Simulation summary

PBE+D3(BJ) predicts that BiSbTe3 in No. 12 has a conventional cell volume (20 atoms) of 652.5 Å³ and a volume per atom of 32.62 Å³.
DFT (PBEsol) predicts that LaHfNi2 in No. 38 has a conventional cell volume (Z = 2) of 147.3 Å³ and a volume per atom of 18.41 Å³.
DFT (PBEsol) predicts that RhIr2Te4Se2 in No. 12 has a conventional cell volume (18 atoms) of 395.5 Å³.
MACE-MPA-0 (machine-learned potential) predicts that PtNiCuRu in No. 44 has a conventional cell volume (16 atoms) of 210.9 Å³.
r2SCAN meta-GGA predicts that MoMnNi6 in No. 187 has a conventional cell volume (Z = 1) of 90.90 Å³.
MACE-MPA-0 (machine-learned potential) predicts that FePdNi2 in No. 160 has a conventional cell volume (hexagonal axes) of 150.7 Å³ and a number of atoms in the cell of 12.
r2SCAN+D4 predicts that w-aluminum nitride has a conventional cell volume of 41.32 Å³ and a number of atoms in the cell of 4.
PET-MAD-S 1.6 (machine-learned potential) gives InAlBi2 in No. 160 a conventional cell volume (hexagonal axes) of 422.4 Å³, a number of formula units Z of 3 and a volume per atom of 35.20 Å³.
HSE06 hybrid DFT predicts that cristobalite-type boron arsenate in No. 82 has a conventional cell volume (Z = 2) of 139.6 Å³.
HSE06 hybrid DFT predicts that Sn2ZnO3 in No. 11 has a conventional cell volume (Z = 2) of 218.6 Å³.
DFT (PBEsol) predicts that MoCrO6 in No. 38 has a conventional cell volume (Z = 2) of 219.4 Å³.
MACE-MPA-0 (machine-learned potential) gives AgScS2 in No. 122 a conventional cell volume (16 atoms) of 395.9 Å³.
MACE-MPA-0 (machine-learned potential) predicts that TiVNbCo9 in No. 99 has a conventional cell volume of 139.4 Å³ and a number of atoms in the cell of 12.
OFR2 predicts that InGa2Sn in No. 123 has a conventional cell volume (4 atoms) of 88.04 Å³ and a volume per atom of 22.01 Å³.
r2SCAN+U predicts that bismuth nickelate (BiNiO3) in No. 161 has a conventional cell volume (hexagonal axes) of 347.7 Å³ and a number of formula units Z of 6.
r2SCAN meta-GGA gives PbAl2S4 in No. 66 a conventional cell volume of 655.2 Å³, a number of atoms in the cell of 28 and a volume per atom of 23.40 Å³.
DFT (PBEsol) predicts that ZnHfN2 in No. 166 has a conventional cell volume (hexagonal axes, Z = 3) of 162.6 Å³.
r2SCAN meta-GGA gives Cu3Sn in No. 63 a conventional cell volume (Z = 16) of 897.9 Å³.
r2SCAN+rVV10 gives Tl2CuPdCl6 in P21 a conventional cell volume of 496.0 Å³ and a number of atoms in the cell of 20.
LAK gives Ba2RuTaO6 in P4/mmm a conventional cell volume of 139.2 Å³ and a number of formula units Z of 1.
r2SCAN meta-GGA predicts that IrRuNi6Ge2Si6 in No. 146 has a conventional cell volume (hexagonal axes, 48 atoms) of 574.8 Å³ and a volume per atom of 11.97 Å³.
PET-MAD-S 1.6 (machine-learned potential) gives Hf4WN5 in I4/mmm a conventional cell volume (20 atoms) of 226.5 Å³.
DFT (PBEsol) gives NiCo3Al2 in No. 123 a conventional cell volume of 66.21 Å³ and a number of atoms in the cell of 6.
r2SCAN meta-GGA predicts that BaCuAl2 in No. 166 has a conventional cell volume (hexagonal axes) of 297.8 Å³ and a number of formula units Z of 3.
r2SCAN+D3(BJ) gives VMo11 in No. 71 a conventional cell volume of 365.5 Å³ and a number of formula units Z of 2.
r2SCAN+U predicts that MnVBO4 in No. 62 has a conventional cell volume of 267.1 Å³, a number of formula units Z of 4 and a volume per atom of 9.540 Å³.
r2SCAN+D3(BJ) gives Hf2Se3Te in No. 156 a conventional cell volume of 159.4 Å³ and a number of formula units Z of 1.
mBEEF predicts that Co4HfTaSi4 in Cmmm has a conventional cell volume (Z = 2) of 249.3 Å³.
PET-OMat-S (machine-learned potential) gives SrAgOF in No. 129 a conventional cell volume of 127.9 Å³ and a number of formula units Z of 2.
r2SCAN meta-GGA predicts that Ti3PSe3 in No. 214 has a conventional cell volume of 1057 Å³ and a number of formula units Z of 8.
r2SCAN meta-GGA gives V6MnGe in No. 200 a conventional cell volume of 104.8 Å³, a number of atoms in the cell of 8 and a volume per atom of 13.10 Å³.
HSE06 hybrid DFT gives Hf2TiGe2 in No. 12 a conventional cell volume of 364.2 Å³ and a number of formula units Z of 4.